{"compound": "monoclinic Gd2SCl4", "space_group": "C2/c, no. 15", "method": "r²SCAN", "bulk modulus B [GPa]": 51}